DFT results

tetragonal SrIrPdGa₂ [P4/nmm, no. 129] / r2SCAN / formation energy: -0.69 eV atom⁻¹